Calculated properties

Q: What does r2SCAN+U give for MgMn5O7F (space group R3m, no. 160)?
A: The electron effective mass in the ab plane is 2.0 m_0 and the electron m* (∥ c) is 48 m_0.